{"compound": "delafossite AlAgO2", "space_group": "R-3m", "system": "substitutional Sr on the Ag site (SrAg), in equilibrium with the host's decomposition products", "method": "r2SCAN with HSE06 band edges", "remark": "further charges may be stable", "E_form at the VBM (q = +1) [eV]": 2.17, "E_form at the VBM (q = 0) [eV]": 4.91}
{"compound": "alpha-cristobalite GeO2", "space_group": "P4_12_12", "system": "substitutional Cr on the Ge site (CrGe), defect formation energy minimized over growth conditions", "method": "r2SCAN with HSE06 band edges", "E_form at the VBM (q = +2) [eV]": -2.32, "E_form at the VBM (q = -1) [eV]": 6.02}
{"compound": "NiCuSbS3", "space_group": "P2_12_12_1", "system": "Ni-on-Sb antisite (NiSb), defect formation energy minimized over growth conditions", "method": "r2SCAN with HSE06 band edges", "remark": "further charges may be stable", "E_form at the VBM (q = +1) [eV]": 1.71, "E_form at the VBM (q = 0) [eV]": 0.97, "E_form at the VBM (q = -1) [eV]": 1.65, "E_form at the VBM (q = -2) [eV]": 3.76}
{"compound": "sulvanite NbCu3Te4", "space_group": "P-43m", "system": "substitutional F on the Te site (FTe), defect formation energy minimized over growth conditions", "method": "r2SCAN+rVV10 with HSE06 band edges", "remark": "further charges may be stable", "E_form at the VBM (q = +1) [eV]": 1.49, "E_form at the VBM (q = 0) [eV]": 2.71, "E_form at the VBM (q = -1) [eV]": 4.28}
{"compound": "Ruddlesden-Popper TiSr2O4", "system": "vacancy on the Ti sublattice (VTi), defect formation energy minimized over growth conditions", "method": "r2SCAN with HSE06 band edges", "E_form at the VBM (q = +3) [eV]": 2.21, "E_form at the VBM (q = +2) [eV]": 2.92, "E_form at the VBM (q = +1) [eV]": 3.78, "E_form at the VBM (q = 0) [eV]": 5.00, "E_form at the VBM (q = -1) [eV]": 6.56, "E_form at the VBM (q = -2) [eV]": 8.11}
{"compound": "Al2SiTe", "space_group": "I-42d", "system": "Al vacancy, in the growth that favours it most", "method": "r2SCAN+rVV10 with HSE06 band edges", "E_form at the VBM (q = +1) [eV]": 2.38, "E_form at the VBM (q = 0) [eV]": 3.07, "E_form at the VBM (q = -1) [eV]": 3.26, "E_form at the VBM (q = -2) [eV]": 4.50, "E_form at the VBM (q = -3) [eV]": 6.43}
{"compound": "MgCd4Te5", "space_group": "I-4m2", "system": "Li on Mg's site, in the growth that favours it most", "method": "r2SCAN+rVV10 with HSE06 band edges", "E_form at the VBM (q = +1) [eV]": 1.28, "E_form at the VBM (q = 0) [eV]": 1.07, "E_form at the VBM (q = -1) [eV]": 1.15}
{"compound": "AlGaAg2Te4", "space_group": "I-4", "system": "Ga-on-Al antisite (GaAl), defect formation energy minimized over growth conditions", "method": "r2SCAN+rVV10 with HSE06 band edges", "E_form at the VBM (q = 0) [eV]": -0.01, "E_form at the VBM (q = -1) [eV]": 2.03, "E_form at the VBM (q = -2) [eV]": 4.11}